Calculated properties

LaPd$_{2}$Ga (R$\bar{3}$m)
functional: PBEsol
remark: without LO-TO splitting
top zone-centre optical mode: 197 cm^-1

Nb$_{14}$S$_{5}$ (Pnma)
functional: r²SCAN
remark: without LO-TO splitting
top zone-centre optical mode: 392 cm^-1

rhombohedral CsZn2(BO3)Cl2 (R32, no. 155)
functional: r²SCAN
remark: without LO-TO splitting
top zone-centre optical mode: 1256 cm^-1

CaCuMgF$_{6}$ (P$\bar{3}$1c)
functional: r²SCAN
remark: without LO-TO splitting
top zone-centre optical mode: 528 cm^-1

Nb$_{2}$PtAu (Cmmm)
functional: PBEsol
remark: without LO-TO splitting
top zone-centre optical mode: 233 cm^-1

trigonal K$_{3}$Na(SeO$_{4}$)$_{2}$
functional: r²SCAN
remark: without LO-TO splitting
top zone-centre optical mode: 928 cm^-1

TaTiCo3Al3 (Pmm2)
functional: PBEsol
remark: without LO-TO splitting
top zone-centre optical mode: 396 cm^-1

Al$_{3}$BP$_{3}$As (Pmm2)
functional: r²SCAN
remark: without LO-TO splitting
top zone-centre optical mode: 636 cm^-1

CsAgMgTe$_{2}$ (I$\bar{4}$m2)
functional: PBEsol+D3(BJ)-ATM
remark: without LO-TO splitting
top zone-centre optical mode: 262 cm^-1

Zn$_{3}$Se$_{2}$Te (Imm2), -1.5% (001) biaxial strain
functional: r²SCAN
remark: without LO-TO splitting
top zone-centre optical mode: 221 cm^-1

Ti$_{3}$Si$_{5}$C$_{8}$ (P3m1)
functional: r²SCAN
remark: without LO-TO splitting
top zone-centre optical mode: 881 cm^-1

CdZn$_{3}$Se$_{2}$Te$_{2}$ (R3m), uniaxial strain ε = +0.75% along [11$\bar{2}$0]
functional: r²SCAN
remark: without LO-TO splitting
top zone-centre optical mode: 223 cm^-1

HgMg$_{4}$S$_{5}$ (I$\bar{4}$m2)
functional: HSE06
remark: without LO-TO splitting
top zone-centre optical mode: 405 cm^-1

ScZrNO$_{2}$ (I2$_{1}$2$_{1}$2$_{1}$)
functional: MACE-MPA-0 (machine-learned potential)
remark: without LO-TO splitting
top zone-centre optical mode: 780 cm^-1

Ti$_{2}$CoAl$_{3}$ (P4/mmm), at the lattice parameters of Mn$_{2}$CoAl$_{3}$
functional: HISS
remark: without LO-TO splitting
top zone-centre optical mode: 395 cm^-1

BaYMgNbO$_{6}$ (P1)
functional: r²SCAN
remark: without LO-TO splitting
top zone-centre optical mode: 751 cm^-1

Pt3Co3Al2 (Pmmm)
functional: PBEsol
remark: without LO-TO splitting
top zone-centre optical mode: 347 cm^-1

Ni2GaSeS2 (P1)
functional: r²SCAN
remark: without LO-TO splitting
top zone-centre optical mode: 368 cm^-1

InAlAsSb (R3m)
functional: PET-OMat-S (machine-learned potential)
remark: without LO-TO splitting
top zone-centre optical mode: 312 cm^-1

Ba$_{2}$AlSi$_{3}$ (Imm2)
functional: PBEsol
remark: without LO-TO splitting
top zone-centre optical mode: 388 cm^-1

AuB$_{4}$ (R$\bar{3}$m)
functional: PBEsol
remark: without LO-TO splitting
top zone-centre optical mode: 914 cm^-1

Na$_{6}$OSe$_{2}$ (P$\bar{3}$m1)
functional: r²SCAN
remark: has imaginary modes; without LO-TO splitting
top zone-centre optical mode: 401 cm^-1

Ba2AgAlS4 (P21/c)
functional: r2SCAN+rVV10
remark: without LO-TO splitting
top zone-centre optical mode: 482 cm^-1

Zn$_{5}$SSe$_{4}$ (I$\bar{4}$m2)
functional: PBEsol
remark: without LO-TO splitting
top zone-centre optical mode: 299 cm^-1

Hf$_{2}$Pt$_{2}$S$_{3}$Se$_{5}$ (Cm)
functional: rVV10
remark: without LO-TO splitting
top zone-centre optical mode: 359 cm^-1

MnGa$_{2}$PO$_{8}$ (Cmmm)
functional: PET-OMat-S (machine-learned potential)
remark: without LO-TO splitting
top zone-centre optical mode: 777 cm^-1

SnV$_{4}$S$_{8}$ (F$\bar{4}$3m)
functional: r2SCAN+U
remark: without LO-TO splitting
top zone-centre optical mode: 402 cm^-1

Sr5OSe4 (I4/mmm), at 1 GPa
functional: r²SCAN
remark: without LO-TO splitting
top zone-centre optical mode: 334 cm^-1

BaNbCuAs$_{2}$ (I$\bar{4}$m2)
functional: MACE-MPA-0 (machine-learned potential)
remark: without LO-TO splitting
top zone-centre optical mode: 213 cm^-1

CsNaBr$_{2}$ (R$\bar{3}$m), 3 GPa
functional: SG4
remark: without LO-TO splitting
top zone-centre optical mode: 180 cm^-1

V$_{2}$Pd (P4/nmm), 2 GPa
functional: r²SCAN
remark: without LO-TO splitting
top zone-centre optical mode: 338 cm^-1

Hf$_{3}$Ta$_{2}$VN$_{6}$ (P3m1)
functional: SevenNet-l3i5 (machine-learned potential)
remark: without LO-TO splitting
top zone-centre optical mode: 772 cm^-1